compound & space group & theory & colour parameter L* & CIELAB red-green coordinate a* & yellowness (b*) & CIE 1976 a,b chroma \\
\hline
Zn$_{2}$Pd$_{8}$Se & P4/mmm & r²SCAN & 83 & 0.00 & 3 & 3 \\